Calculated properties

According to GGA-PBEsol, FeIr3Ni2 (Cmmm) (remark: without LO-TO splitting) has a highest optical phonon frequency at Γ of 258 cm⁻¹.
According to SevenNet-0 (machine-learned potential), tetragonal CoNi$_{2}$ (I4/mmm, No. 139) ((001) biaxial strain, ε$_{∥}$ = +1%, ε$_{⊥}$ = 0) has a lowest zone-centre optic mode frequency (negative when imaginary) of 161.6 cm⁻¹.
At the DFT-LDA level, tetragonal Ga$_{4}$NPSbAs (I$\bar{4}$, No. 82) shows an atomic volume of 19.1 Å^3/atom.
According to r²SCAN, the (10-14) surface of AgIrF6 (R-3) (ending in F over F, from the bulk band edges) has a CBM depth below vacuum of 7.17 eV.
At the r²SCAN+rVV10 level, Ag3AsSe4 (P-43m) shows a shear elastic modulus of 9.4 GPa, a Young's modulus of 26.5 GPa, a ν of 0.42, a density ρ of 5.77 g/cm^3, a B of 54.6 GPa and a universal elastic anisotropy (A$_{U}$) of 1.6.
At the r²SCAN level, triclinic CaPdVO$_{5}$ (P$\bar{1}$, No. 2) (temp. 300 K) shows a lattice thermal conductivity (k$_{L}$) of 3.3 W/(m K), a lattice thermal conductivity κ$_{l}$ in the absence of isotopic disorder of 3.4 W/(m K), a lattice contribution to the thermal conductivity with 100 nm grains of 2.7 W/(m K), a phononic thermal diffusivity of 1.3 mm²/s, a constant-volume heat capacity of 2.48 MJ/(m³ K) and a heat-capacity-weighted phonon–phonon linewidth in per cent of frequency of 2.8.
At the r²SCAN level, Pd6Pt (C2/m) shows a bulk modulus B of 198 GPa.
At the r²SCAN+rVV10 level, monoclinic Cs$_{2}$YPuSe$_{4}$ (P2/m, No. 10) shows a hole effective mass along b of 0.32 m₀, a hole effective mass m$_{h}$* at 8° from [100] of 1.3 m₀ and a m$_{h}$* (8° from c*) of 6.3 m₀.
At the r²SCAN level, Ba5Sr12Ca (Cmmm) shows a shear elastic modulus of 6.5 GPa, a Young's modulus of 16.3 GPa, a ν of 0.26, a density ρ of 2.80 g/cm^3, a B of 11.2 GPa and a universal elastic anisotropy (A$_{U}$) of 3.1.
At the r²SCAN + SOC level, B20 CrSi shows an orbital magnetic moment of chromium with spins along [1 $\bar{1}$ 1] of -0.005 Bohr magnetons and an orbital magnetic moment of chromium with spins along [2 1 $\bar{1}$] of -0.002 Bohr magnetons.
According to r²SCAN shifted to the HSE06 gap, jeppeite (K2Ti6O13) (C2/m) has an index of refraction at 589 nm along a principal axis tilted 3° from a of 2.13, a refractive index at 589 nm for light polarized along b of 2.14 and a refractive index n for 589 nm light polarised almost normal to the a–b plane of 2.25.
At the r²SCAN + SOC level, negative charge carriers (e⁻) in monoclinic Sn$_{3}$F$_{8}$ (P2$_{1}$/c, No. 14) shows a (PF/τ)_max (300 K) of 14 ×10¹⁰ W/(m K² s), a (PF/τ)_max (600 K) of 33 ×10¹⁰ W/(m K² s) and a (PF/τ)_max (900 K) of 43 ×10¹⁰ W/(m K² s).
According to r²SCAN, BaPd2In2 (I4/mmm) has an electric field gradient V$_{zz}$ at Ba of 0.38 ×10²¹ V/m², an asymmetry parameter of the electric field gradient at Ba of 0.00, an unsigned quadrupole coupling constant (QCC) of Ba of 2.19 MHz and a highest Ba NQR frequency of 1.09 MHz.
At the r²SCAN+rVV10 with HSE06 band edges level, an orthorhombic Ni$_{2}$Si(100)/cubic AlAs(100) stack (remark: this method failed a lab check: a barrier's change between two metals on one substrate) shows a Schottky barrier Φ$_{n}$ of 1.07 eV and a Schottky barrier Φ$_{p}$ of 0.91 eV.
At the r²SCAN level, orthorhombic Li$_{4}$TiO$_{4}$ (Cmcm, No. 63) shows a mean Li Bader volume of 3.0 Å3, a mean Ti Bader volume of 8.2 Å3 and a mean O Bader volume of 17.2 Å3.
According to diffusion Monte Carlo on cohesion (with LDA's fixed nodes), trigonal K$_{3}$I$_{2}$Br (P$\bar{3}$m1, No. 164) has a cohesive energy E$_{coh}$ from diffusion quantum Monte Carlo of 2.98 eV atom⁻¹.
According to r²SCAN, AgBr3 (R-3m) has a lowest zone-centre optic mode frequency (negative when imaginary) of 48.63 cm⁻¹.
At the r²SCAN+SOC level, trigonal PdAuAgSn$_{2}$ (P3m1, No. 156) shows an E$_{form}$ of -0.10 eV atom⁻¹.
According to r²SCAN+rVV10, triclinic C$_{16}$H$_{10}$Br$_{2}$F$_{4}$N$_{2}$ (P$\bar{1}$, No. 2) has an E$_{hull}$ of 338 meV atom⁻¹, a crystal binding energy relative to isolated atoms of 5.01 eV atom⁻¹ and a density ρ of 2.00 g/cm^3.
According to r²SCAN, cubic IrSbTe (P2$_{1}$3, No. 198) has an average on-site force constant of Ir of 244 N/m, an average on-site force constant of Sb of 205 N/m and an average on-site force constant of Te of 198 N/m.
According to r²SCAN, monoclinic Y$_{2}$CF (P2/m, No. 10) has an orbital-resolved DOS at E$_{F}$ for Y 4d (eV⁻¹ per Y atom) of 0.17, an orbital-resolved DOS at E$_{F}$ for C 2p (eV⁻¹ per C atom) of 0.044 and an orbital-resolved DOS at E$_{F}$ for F 2p (eV⁻¹ per F atom) of 0.012.
According to r²SCAN, trigonal YZnNpO$_{6}$ (P$\bar{3}$1c, No. 163) has an atomic volume of 13.3 Å^3/atom.
At the r²SCAN+rVV10 level, a film of orthorhombic Ta$_{3}$I$_{7}$(001) on scheelite-type SrZnF$_{4}$(112) shows a W$_{sep}$ of 0.20 J/m2, a minimum distance across the interface d$_{min}$ of 3.18 Å and a potential step due to the interface dipole of -0.36 eV.
At the GGA-PBEsol level, tetragonal Cs$_{2}$SrF$_{4}$ (I4/mmm, No. 139) ((001) biaxial strain, ε$_{∥}$ = +1%, ε$_{⊥}$ = 0) shows a ΔE vs. the undeformed cell of 1.154 meV atom⁻¹ and an average in-plane stress (σ$_{xx}$ + σ$_{yy}$)/2 (tensile > 0) of 0.766 GPa.
At the r²SCAN level, tetragonal ZrTiNi (P4/nmm, No. 129) shows an electric field gradient V$_{zz}$ at Zr of -0.13 ×10²¹ V/m², an asymmetry parameter of the electric field gradient at Zr of 0.00, an unsigned quadrupole coupling constant (QCC) of Zr of 0.571 MHz, a highest Zr NQR frequency of 0.171 MHz, an electric field gradient V$_{zz}$ at Ti of 2.20 ×10²¹ V/m² and an asymmetry parameter of the electric field gradient at Ti of 0.00.
According to r²SCAN + SOC, monoclinic Rb$_{2}$C$_{6}$O$_{4}$Br$_{2}$·2H$_{2}$O (P2$_{1}$/c, No. 14) (remark: The undoped crystal's own electrons and holes change the coefficient by 10 μV/K or more up to 10¹⁸ per cm³ at 900 K, and the second set's often at heavier doping and lower temperature too. Those values hang on the gap, and on giving electrons and holes the same relaxation time. r2SCAN usually makes a gap too narrow. HSE06 gives these bands a gap of 2.29 eV) has an intrinsic thermopower along the most conductive direction at 900 K of 960 μV/K and a thermoelectric power of the undoped crystal along its second-best conducting axis at 900 K of -672 μV/K.
At the GGA-PBEsol level, a substitutional cadmium impurity at the magnesium site in rhombohedral BaMgPdZn (R3m, No. 160) (1 in every 8 substituted) shows an average DOS within approximately ±0.4 eV of the Fermi level of 0.545 states/eV per atom.
At the r²SCAN with HSE06 band edges level, a substitutional aluminum impurity at the germanium site in olivine-type Mg$_{2}$GeSe$_{4}$ (remark: further charges may be stable) shows a (0/-1) CTL above the VBM of 0.48 eV and a (0/-1) CTL below the CBM of 1.94 eV.
According to r²SCAN+D4, Ge2Si3As (R-3m) has an atomic volume of 21.9 Å^3/atom.
According to r²SCAN, La3Ni2Rh7 (R-3m) has an E$_{form}$ of -0.54 eV atom⁻¹.
According to HSE, interstitial hydrogen in tetragonal CdIn$_{2}$GeAs$_{4}$ (I$\bar{4}$2m, No. 121) has a (+1/0) CTL above the VBM of 0.47 eV and a (+1/0) CTL below the CBM of 0.00 eV.
At the PET-MAD-S 1.6 (machine-learned potential) level, tetragonal WMo$_{4}$Al$_{3}$ (I4/mcm, No. 140) shows a bulk modulus B of 196 GPa.